BiSb3Te6 [R-3m]; optB86b-vdW; conventional cell volume (hexagonal axes, Z = 6): 1987 Å³